Crystal & Case & Method & Remark & Result \\
\hline
titanium-oxygen glass (33.3 at.% Ti and 66.7 at.% O) & V_{Ti}, mean over sites & hybrid DFT (HSE06) & this method failed its lab check; a learned potential made the glass & defect U_eff, charge state -3 -1.20 eV \\
amorphous SiO2 & Se on Si's site, mean over sites & hybrid DFT (HSE06) & this method failed its lab check; a learned potential made the glass; HSE06 spreads holes too much in silica & defect U_eff, charge state +1 0.51 eV; defect U_eff, charge state 0 4.38 eV \\
lanthanum-silicon-oxygen glass (18.2 at.% La, 18.2 at.% Si and 63.6 at.% O) & V_{La}, mean over sites & hybrid DFT (HSE06) & this method failed its lab check; a learned potential made the glass & defect U_eff, charge state -2 -0.87 eV \\
amorphous Si3N4 & interstitial H, mean over sites & hybrid DFT (HSE06) & this method failed its lab check in oxides; a learned potential made the glass; only 2 of 12 sites gave a value & defect U_eff, charge state 0 -1.37 eV \\
amorphous HfSiO4 & P on Si's site, mean over sites & hybrid DFT (HSE06) & this method failed its lab check; a learned potential made the glass & defect U_eff, charge state 0 -2.27 eV \\